Simulation summary

| Crystal | Symmetry | Method | Result |
|---|---|---|---|
| tetragonal BiLuYO₂ | I4mm | PBEsol | elastic constant C33 119.3 GPa; elastic constant C44 24.10 GPa; Poisson's ratio (Hill average) 0.285; longitudinal speed of sound in a polycrystal 3.837 km/s; transverse speed of sound in a polycrystal 2.102 km/s; elastic Debye temperature 261.0 K |
| orthorhombic CoYbGe₂ | Cmcm | r²SCAN | rms displacement at 298 K (Ge, a) 0.110 Å; rms displacement at 298 K (Ge, b) 0.088 Å; rms displacement at 298 K (Ge, c) 0.087 Å |
| triclinic CuRe₂N₄H₁₂O₈ | P-1 | r²SCAN+rVV10 shifted to the HSE06 gap | onset of direct absorption at 1 per μm 4.02 eV; computed onset above band gap 0.15 eV; onset of direct absorption at 10 per μm 4.72 eV; direct absorption at 589 nm 0.00 per μm; efficiency of an ideal solar cell 0.5 μm thick by direct absorption 0.0 % |
| hexagonal Al₆MnGe₂ | P-62m | WC | density of states within about 0.2 eV of the Fermi level 0.390 states/eV per atom |